Task: estimate the r2SCAN meta-GGA result for SrMgAg [P-62m, #189].
Answer: energy above the convex hull 10 meV/atom, cohesive energy 2.35 eV per atom, DOS at the Fermi level 0.64 per eV per atom, bare Sommerfeld coefficient 4.56 mJ/(mol K²) and density 4.34 g cm⁻³

Task: estimate the r2SCAN meta-GGA result for Ta5Ga2Ge [I4/mcm, #140].
Answer: energy above the convex hull 0.0 meV/atom, cohesive energy 6.55 eV per atom, DOS at the Fermi level 0.41 per eV per atom, bare Sommerfeld coefficient 7.76 mJ/(mol K²), density 14.01 g cm⁻³ and formation energy per atom including spin-orbit coupling -0.394 eV per atom

Task: estimate the r2SCAN+rVV10 result for NaPbIn2I6 [R3, #146].
Answer: energy above the convex hull 81 meV/atom, cohesive energy 2.54 eV per atom, DOS at the Fermi level 0.33 per eV per atom, bare Sommerfeld coefficient 7.7 mJ/(mol K²), density 5.00 g cm⁻³ and formation energy per atom including spin-orbit coupling -0.683 eV per atom

Task: estimate the r2SCAN meta-GGA result for GdYO2 [P63/mmc].
Answer: energy above the convex hull 98 meV/atom, cohesive energy 6.55 eV per atom, DOS at the Fermi level 0.07 per eV per atom, bare Sommerfeld coefficient 0.68 mJ/(mol K²) and density 6.30 g cm⁻³

Q: What does r2SCAN meta-GGA give for L21 Co2TiAl?
A: The energy above the convex hull is 0.0 meV/atom, the cohesive energy is 5.04 eV per atom, the DOS at the Fermi level is 0.25 per eV per atom, the bare Sommerfeld coefficient is 2.36 mJ/(mol K²) and the density is 6.49 g cm⁻³.

Q: What does r2SCAN+rVV10 give for Eu2OI2 [Ibam, #72]?
A: The energy above the convex hull is 1 meV/atom, the cohesive energy is 4.49 eV per atom, the DOS at the Fermi level is 0.13 per eV per atom, the bare Sommerfeld coefficient is 1.50 mJ/(mol K²), the density is 6.42 g cm⁻³ and the formation energy per atom including spin-orbit coupling is -2.368 eV per atom.

Task: estimate the r2SCAN meta-GGA result for Mg2InSn2 [P4/mbm, #127].
Answer: energy above the convex hull 88 meV/atom, cohesive energy 2.54 eV per atom, DOS at the Fermi level 0.28 per eV per atom, bare Sommerfeld coefficient 3.30 mJ/(mol K²), density 5.36 g cm⁻³ and formation energy per atom including spin-orbit coupling -0.068 eV per atom

Q: What does r2SCAN meta-GGA give for Nb2MoRu [P4/mmm, #123]?
A: The energy above the convex hull is 14 meV/atom, the cohesive energy is 6.47 eV per atom, the DOS at the Fermi level is 0.36 per eV per atom, the bare Sommerfeld coefficient is 3.44 mJ/(mol K²) and the density is 9.79 g cm⁻³.

Q: What does r2SCAN meta-GGA give for Y6NiRu5 [Cmmm, #65]?
A: The energy above the convex hull is 24 meV/atom, the cohesive energy is 5.39 eV per atom, the DOS at the Fermi level is 0.55 per eV per atom, the bare Sommerfeld coefficient is 15.4 mJ/(mol K²) and the density is 7.80 g cm⁻³.

Q: What does r2SCAN meta-GGA give for SrAu7In2Si2 [C2/m, #12]?
A: The energy above the convex hull is 82 meV/atom, the cohesive energy is 3.59 eV per atom, the DOS at the Fermi level is 0.36 per eV per atom, the bare Sommerfeld coefficient is 10.3 mJ/(mol K²), the density is 11.23 g cm⁻³ and the formation energy per atom including spin-orbit coupling is -0.271 eV per atom.

Q: What does r2SCAN meta-GGA give for Pd4SnSb3 [Imm2, #44]?
A: The energy above the convex hull is 0.0 meV/atom, the cohesive energy is 3.87 eV per atom, the DOS at the Fermi level is 0.36 per eV per atom, the bare Sommerfeld coefficient is 6.88 mJ/(mol K²), the density is 9.24 g cm⁻³ and the formation energy per atom including spin-orbit coupling is -0.446 eV per atom.

Q: What does r2SCAN meta-GGA give for Li4Au2PbGe [P-4m2]?
A: The energy above the convex hull is 0.0 meV/atom, the cohesive energy is 2.95 eV per atom, the DOS at the Fermi level is 0.24 per eV per atom, the bare Sommerfeld coefficient is 4.48 mJ/(mol K²), the density is 8.84 g cm⁻³ and the formation energy per atom including spin-orbit coupling is -0.484 eV per atom.

Q: What does r2SCAN meta-GGA give for Zr5ZnSb9 [P4/n]?
A: The energy above the convex hull is 7 meV/atom, the cohesive energy is 4.14 eV per atom, the DOS at the Fermi level is 0.30 per eV per atom, the bare Sommerfeld coefficient is 10.8 mJ/(mol K²), the density is 7.62 g cm⁻³ and the formation energy per atom including spin-orbit coupling is -0.618 eV per atom.

Task: estimate the r2SCAN meta-GGA result for RhIr5Al6 [Cmmm, #65].
Answer: energy above the convex hull 0.0 meV/atom, cohesive energy 6.28 eV per atom, DOS at the Fermi level 0.23 per eV per atom, bare Sommerfeld coefficient 6.4 mJ/(mol K²), density 12.68 g cm⁻³ and formation energy per atom including spin-orbit coupling -1.037 eV per atom

Q: What does r2SCAN meta-GGA give for EuAs2O6 [P-31m, #162]?
A: The energy above the convex hull is 48 meV/atom, the cohesive energy is 4.67 eV per atom, the DOS at the Fermi level is 0.25 per eV per atom, the bare Sommerfeld coefficient is 5.31 mJ/(mol K²) and the density is 5.91 g cm⁻³.

Task: estimate the r2SCAN meta-GGA result for TiRuIrPt [Pmmm, #47].
Answer: energy above the convex hull 29 meV/atom, cohesive energy 6.64 eV per atom, DOS at the Fermi level 0.78 per eV per atom, bare Sommerfeld coefficient 7.36 mJ/(mol K²), density 15.5 g cm⁻³ and formation energy per atom including spin-orbit coupling -0.690 eV per atom